DFT results

With HSE06 with charge correction, and PBE+U band edges corrected to HSE06, we obtain for GaN:As a level above the valence edge of 0.5875 eV. Calculations on Ca in 250 nm of Ga21In15N36, doped to 1e17 cm⁻³ with VASP (HSE06 on PBE+U geometries) yield a level above the valence edge of 0.4753 eV, an open-circuit voltage of 1.50 V and a log10 of the dark current of -25.5 A/cm². With HSE06 with charge correction, and PBE+U band edges corrected to HSE06, we obtain for the carbon–germanium complex in Ga30In6N36 a level above the valence edge of 0.4302 eV and a luminescence energy of 1.84 eV. With HSE06 with charge correction, and PBE+U band edges corrected to HSE06, we obtain for Al6Ga30N36:Mg a level above the valence edge of 0.4218 eV and a luminescence energy of 2.87 eV. With VASP (PBE+U), we obtain for Al13Ga23N36:As a level above the valence edge of 0.4608 eV, a log10 of the hole capture coefficient of -6.72 cm³/s, a DLTS peak temperature of 224 K and a luminescence energy of 3.29 eV. With HSE06 with charge correction, we obtain for a 30 nm film of Al6Ga14In16N36 doped with barium a level above the valence edge of 1.156 eV. With VASP (HSE06 on PBE+U geometries), we obtain for Ca in 10 nm of Ga24In12N36 a level above the valence edge of 0.4976 eV, a barrier to electron capture of 0.577 eV, a log10 of the SRH lifetime of -3.87 s and a log10 of the internal quantum efficiency at 10 A/cm² of 1.92 %. With HSE06 with charge correction, and PBE+U band edges corrected to HSE06, we obtain for Al8Ga28N36:Be a level above the valence edge of 0.6208 eV. With HSE06 with charge correction, band edges from PBE+U corrected to HSE06, we obtain for a film of Ga19In17N36 with strontium impurities (thickness = 600 nm, host doping = 1 × 10¹⁷/cm³) a level above the valence edge of 0.7970 eV. With VASP (PBE), we obtain for the 10 nm Ga25In11N36 film with Ca–P defect complexes a level above the valence edge of 0.5855 eV, a log10 of the SRH lifetime of -4.70 s and an internal quantum efficiency at 1000 A/cm² of 53.2 %. Calculations on Al18Ga18N36:Mg with VASP (PBE+U) yield a level above the valence edge of 0.5171 eV, a log10 of the hole capture coefficient of -4.84 cm³/s, a DLTS peak temperature of 211 K and a luminescence energy of 3.29 eV. With VASP (PBE+U), we obtain for C–Si in Al26Ga10N36 a level above the valence edge of 0.7353 eV, a barrier to hole capture of 0.0413 eV, a DLTS peak temperature of 363 K and a radiative electron capture coefficient of 3.18 10⁻¹³ cm³/s. Calculations on Ba in 10 nm of Ga20In16N36 with HSE06 with charge correction, with the valence edge from PBE+U shifted to HSE06 yield a level above the valence edge of 1.100 eV. With VASP (HSE06 on PBE+U geometries), we obtain for a 10 nm film of Ga18In18N36 doped with strontium a level above the valence edge of 0.8182 eV, a barrier to electron capture of 0.0597 eV and a log10 of the SRH lifetime of -9.32 s.